{"formula": "Cd4BeTe5", "sg": "I-4, #82", "xc": "vdW-DF3-opt2", "cell volume [Å³]": 638.2, "number of atoms in the cell": 20}
{"formula": "C2GeSi5", "sg": "Pmm2, #25", "xc": "GFN1-xTB (tight binding)", "cell volume [Å³]": 131.9, "number of atoms in the cell": 8}
{"formula": "Mg2Sc3Cu", "sg": "P4/mmm, #123", "xc": "GGA-PBEsol", "cell volume V (Z = 1) [Å³]": 124.5}
{"formula": "EuPd5", "sg": "F-43m, #216", "xc": "r²SCAN", "volume of the unit cell [Å³]": 423.1, "number of atoms in the cell": 24}